DFT results

| formula | space group | theory | remark | result |
|---|---|---|---|---|
| Ta2Al3C4 | P63/mmc, no. 194 | SevenNet-l3i5 (machine-learned potential) | - | cell volume (Z = 2) 204.1 Å³; volume per atom 11.34 Å³ |
| Ba2Bi | I4/mmm, no. 139 | r2SCAN+rVV10 | - | cell volume (12 atoms) 532.0 Å³; volume per atom 44.33 Å³ |
| Nb3Co3Ge2Si | P-62m | DFT-PBEsol | - | cell volume 122.0 Å³; number of formula units Z 1; volume per atom 13.55 Å³ |
| AgIn3 | P4/mmm, no. 123 | DFT-PBE | - | cell volume (Z = 1) 97.09 Å³ |
| KMgAgSe2 | P2/c | DFT-PBEsol | - | cell volume 267.2 Å³; number of formula units Z 2 |
| NaMnCrBr6 | P312, no. 149 | r2SCAN+U+rVV10 | - | cell volume (Z = 1) 230.9 Å³; volume per atom 25.66 Å³ |
| Hf4CB3 | Pm-3m | DFT-PBEsol | - | cell volume 106.2 Å³; number of formula units Z 1; volume per atom 13.28 Å³ |
| CrSi2-type HfSn2 | - | DFT-r2SCAN | - | cell volume 200.4 Å³; number of formula units Z 3 |
| MnBr | R-3m | r2SCAN+U+rVV10 | - | cell volume (hexagonal axes, Z = 6) 297.8 Å³ |
| NbVF6 | P-1, no. 2 | DFT-r2SCAN | - | cell volume 115.6 Å³; number of formula units Z 1 |
| SrAg2Bi2 | P4/nmm | r2SCAN+rVV10 | - | cell volume (10 atoms) 278.4 Å³ |
| Sc2Ni3Ge | P63/mmc, no. 194 | DFT-r2SCAN | - | cell volume (Z = 2) 168.4 Å³ |
| NaCl-type thulium monophosphide | - | DFT-PBEsol | not the ground state | cell volume (Z = 4) 169.5 Å³; volume per atom 21.18 Å³ |
| Sn4SbAsTe4 | R-3m, no. 166 | DFT-r2SCAN | - | cell volume (hexagonal axes, 30 atoms) 922.5 Å³ |
| Ni3GaSi2 | P6/mmm, no. 191 | MACE-MPA-0 (machine-learned potential) | - | cell volume 80.27 Å³; number of atoms in the cell 6 |
| In5P2AsSb2 | I-4m2, no. 119 | GAM | - | cell volume 635.4 Å³; number of atoms in the cell 20 |
| Hf4NiGa | P4/mcc, no. 124 | DFT-r2SCAN | - | cell volume (Z = 2) 224.6 Å³ |
| Ca2PuO5 | C2/c, no. 15 | r2SCAN+U | - | cell volume 479.7 Å³; number of atoms in the cell 32 |
| LaAu2Si2 | Fmmm, no. 69 | r2SCAN+SOC | - | cell volume 389.6 Å³; number of formula units Z 4 |
| LuOF | R-3m | PBEsol+D3(BJ) | - | cell volume (hexagonal axes) 218.7 Å³; number of formula units Z 6 |
| HgZrS2 | R-3m, no. 166 | rev-vdW-DF2 | - | cell volume (hexagonal axes) 298.7 Å³; number of atoms in the cell 12 |
| Cs5CoSeO2 | P4/mmm | PET-OMat-S (machine-learned potential) | - | cell volume 341.8 Å³; number of atoms in the cell 9 |
| Mg6ZnMnO8 | P4/mmm | r2SCAN+U | - | cell volume (Z = 1) 153.9 Å³ |
| ThRu2GeSi | I4mm, no. 107 | DFT-r2SCAN | - | cell volume (10 atoms) 177.3 Å³; volume per atom 17.73 Å³ |
| Mo2Se3S | P3m1, no. 156 | r2SCAN+rVV10 | - | cell volume 119.8 Å³; number of formula units Z 1 |
| NbMo2N3 | P6322, no. 182 | PET-MAD-S 1.6 (machine-learned potential) | - | cell volume (Z = 2) 123.5 Å³; volume per atom 10.29 Å³ |
| C6N6Te3 | P21/m, no. 11 | r2SCAN+D3(BJ) | - | cell volume 489.1 Å³; number of atoms in the cell 30 |
| GdCu2Ge2 | I4/mmm | PET-OMat-S (machine-learned potential) | - | cell volume (Z = 2) 172.7 Å³ |
| Li2HgGeTe4 | I-4, no. 82 | DFT-HSE06 | - | cell volume (Z = 2) 505.3 Å³ |
| ScPaGeO6 | P-31c, no. 163 | DFT-r2SCAN | - | cell volume 216.7 Å³; number of atoms in the cell 18 |
| Sc3In3WO12 | R3, no. 146 | CHGNet 0.3.0+D3(BJ) (machine-learned potential) | - | cell volume (hexagonal axes, 57 atoms) 684.5 Å³; volume per atom 12.01 Å³ |
| Au2SnSTe2 | P3m1, no. 156 | PET-MAD-S 1.6 (machine-learned potential) | - | cell volume 144.8 Å³; number of formula units Z 1; volume per atom 24.14 Å³ |